r2SCAN+rVV10 gives triclinic C$_{6}$H$_{9}$N$_{3}$S [P$\bar{1}$] a density-of-states mass of conduction electrons of 4.6 m_0, a conduction band effective density of states N$_{c}$ at 300 K of 2.5e+20 cm⁻³, an energy separation to the next conduction band of 0.05 eV, a DOS effective mass m*$_{DOS}$ (holes) of 20 m_0, a valence band effective density of states N$_{v}$ at 300 K of 2.3e+21 cm⁻³ and an energy spacing of the two uppermost valence bands of 0.00 eV. r2SCAN+rVV10 predicts that orthorhombic PuZnCsSe$_{3}$ [Cmcm] has a density-of-states mass of conduction electrons of 4.4 m_0, a conduction band effective density of states N$_{c}$ at 300 K of 2.3e+20 cm⁻³, a ΔE to next CB (same spin) of 0.06 eV, a spin splitting between the conduction band edges of 1.04 eV, a hole effective mass m$_{h}$* of 1.1 m_0 and a DOS effective mass m*$_{DOS}$ (holes) of 1.5 m_0. r²SCAN predicts that A-type Pr2O3 [P-3m1] has a density-of-states mass of conduction electrons of 1.3 m_0, a conduction band effective density of states N$_{c}$ at 300 K of 3.6e+19 cm⁻³, an energy separation to the next conduction band of 1.46 eV, a hole effective mass m$_{h}$* of 2.1 m_0, a DOS effective mass m*$_{DOS}$ (holes) of 2.8 m_0 and a valence band effective density of states N$_{v}$ at 300 K of 1.2e+20 cm⁻³. r²SCAN gives tetragonal Np$_{2}$O$_{2}$Te [I4/mmm] a density-of-states mass of conduction electrons of 4.5 m_0, a conduction band effective density of states N$_{c}$ at 300 K of 2.4e+20 cm⁻³, a ΔE to next CB (same spin) of 0.01 eV, a hole effective mass m$_{h}$* of 7.6 m_0, a DOS effective mass m*$_{DOS}$ (holes) of 19 m_0 and a valence band effective density of states N$_{v}$ at 300 K of 2.1e+21 cm⁻³. r²SCAN predicts that monoclinic PaSr$_{2}$K$_{3}$O$_{6}$ [C2/m] has a density-of-states mass of conduction electrons of 15 m_0, a conduction band effective density of states N$_{c}$ at 300 K of 1.4e+21 cm⁻³, an energy separation to the next conduction band of 0.56 eV, a hole effective mass m$_{h}$* of 8.6 m_0, a DOS effective mass m*$_{DOS}$ (holes) of 15 m_0 and a valence band effective density of states N$_{v}$ at 300 K of 1.5e+21 cm⁻³. r²SCAN predicts that orthorhombic Ca$_{2}$CmO$_{4}$ [Pbam] has a density-of-states mass of conduction electrons of 3.7 m_0, a conduction band effective density of states N$_{c}$ at 300 K of 1.8e+20 cm⁻³, a ΔE to next CB (same spin) of 0.19 eV, a hole effective mass m$_{h}$* of 3.0 m_0, a DOS effective mass m*$_{DOS}$ (holes) of 6.6 m_0 and a valence band effective density of states N$_{v}$ at 300 K of 4.2e+20 cm⁻³. r²SCAN predicts that La3YbCu2O8 [P4mm] has a density-of-states mass of conduction electrons of 1.5 m_0, a conduction band effective density of states N$_{c}$ at 300 K of 4.5e+19 cm⁻³, a ΔE to next CB (same spin) of 0.18 eV, a hole effective mass m$_{h}$* of 0.56 m_0, a DOS effective mass m*$_{DOS}$ (holes) of 1.5 m_0 and a valence band effective density of states N$_{v}$ at 300 K of 4.8e+19 cm⁻³. r²SCAN gives monoclinic ZrLi$_{2}$K$_{2}$Se$_{4}$ [C2/m] a density-of-states mass of conduction electrons of 1.4 m_0, a conduction band effective density of states N$_{c}$ at 300 K of 4.3e+19 cm⁻³, an energy separation to the next conduction band of 1.13 eV, a hole effective mass m$_{h}$* of 0.76 m_0, a DOS effective mass m*$_{DOS}$ (holes) of 1.9 m_0 and a valence band effective density of states N$_{v}$ at 300 K of 6.7e+19 cm⁻³.